Simulation summary

Calculations on rhombohedral Ti2ZnC (#166) with r2SCAN yield an average volume of titanium atoms by Bader partitioning of 10.0 Å^3, an average volume of zinc atoms by Bader partitioning of 21.2 Å^3 and an average volume of carbon atoms by Bader partitioning of 12.9 Å^3.